[r2SCAN, harmonic] La3YO6 (R-3): ω_upper/ω_lower of the lowest phonon gap (r2SCAN, 1 if none) = 1.09, vibrational zero-point energy at the r²SCAN level = 50.0 meV/atom, r2SCAN phonon entropy S_ph(298 K) = 242 J/(mol K)
[r2SCAN+rVV10] monoclinic Ba4Pt (#10): formation energy relative to the convex hull = 0.0 meV/atom, cohesive energy of the solid = 3.44 eV/atom, DOS at E_F = 0.50 per eV per atom, Sommerfeld constant without mass enhancement = 5.85 mJ/(mol K²), crystal density = 4.72 g/cm^3, ΔE_f with SOC = -0.411 eV/atom
[r2SCAN+U] SrCu7F12 (Immm): formation energy relative to the convex hull = 118 meV/atom, DOS at E_F = 0.36 per eV per atom, Sommerfeld constant without mass enhancement = 17.2 mJ/(mol K²), crystal density = 5.26 g/cm^3
[PBEsol+DMFT] monoclinic Br3ClI2Ti2 (#6) (remark: doubtful: the cells may differ in a second way, such as a distortion that only some of them made, so their differences needn't come from the stated change): γ = 44.064 mJ/(mol K²)
[PET-MAD, harmonic, on a structure that the potential relaxed and DFT didn't] monoclinic La2NbO5 (#12): first phononic band gap edge ratio from a machine-learned interatomic potential (upper/lower, 1 when there is no gap) = 1.03, ZPE (MLIP) = 53.8 meV/atom, vibrational contribution to the entropy at T = 298 K (ML potential) = 182.4 J/(mol K)
[DFT-r2SCAN] VMn3Ni12 (P4/mmm): formation energy relative to the convex hull = 6 meV/atom, cohesive energy of the solid = 4.59 eV/atom, DOS at E_F = 0.55 per eV per atom, Sommerfeld constant without mass enhancement = 20.8 mJ/(mol K²), crystal density = 8.60 g/cm^3
[DFT-r2SCAN] hexagonal HLuPb (#187): formation energy relative to the convex hull = 0.0 meV/atom, cohesive energy of the solid = 3.75 eV/atom, DOS at E_F = 0.20 per eV per atom, Sommerfeld constant without mass enhancement = 1.44 mJ/(mol K²), crystal density = 11.34 g/cm^3, ΔE_f with SOC = -0.607 eV/atom
[DFT-r2SCAN] tetragonal PSY2 (#123): formation energy relative to the convex hull = 0.0 meV/atom, cohesive energy of the solid = 5.78 eV/atom, DOS at E_F = 0.29 per eV per atom, Sommerfeld constant without mass enhancement = 2.68 mJ/(mol K²), crystal density = 4.55 g/cm^3
[DFT-r2SCAN] orthorhombic BiO6Rh3 (#65): formation energy relative to the convex hull = 3 meV/atom, cohesive energy of the solid = 4.56 eV/atom, DOS at E_F = 0.41 per eV per atom, Sommerfeld constant without mass enhancement = 9.6 mJ/(mol K²), crystal density = 8.66 g/cm^3, ΔE_f with SOC = -0.960 eV/atom
[DFT-r2SCAN] WMoB2 (Amm2): formation energy relative to the convex hull = 13 meV/atom, cohesive energy of the solid = 6.94 eV/atom, DOS at E_F = 0.40 per eV per atom, Sommerfeld constant without mass enhancement = 3.80 mJ/(mol K²), crystal density = 12.13 g/cm^3, ΔE_f with SOC = -0.432 eV/atom
[r2SCAN+rVV10, harmonic] rhombohedral Au4MgSc3 (#166): ω_upper/ω_lower of the lowest phonon gap (r2SCAN, 1 if none) = 1.84, vibrational zero-point energy at the r²SCAN level = 24.4 meV/atom, r2SCAN phonon entropy S_ph(298 K) = 340.0 J/(mol K)
[self-consistent phonons (a learned potential corrected by r2SCAN, on DFT's structure as the potential relaxed it when warm)] orthorhombic Cd6Pd (#63), temperature: 300: SCPH vibrational entropy S_vib at 300 K (r2SCAN-corrected potential) = 338.8 J/(mol K), anharmonicity measure σ^A at 300 K without zero-point motion (SCPH, r2SCAN-corrected potential) = 0.35